Computed values

| compound | space group | case | method | remark | Sommerfeld constant [mJ/(mol K²)] |
|---|---|---|---|---|---|
| tetragonal BaFe2Sb2 | No. 139 | - | PBEsol+DMFT | not the ground state | 27.005 |
| Ni3N | P6322 | +0.5% uniaxial strain along [1-100] | PBEsol+DMFT | - | 7.976 |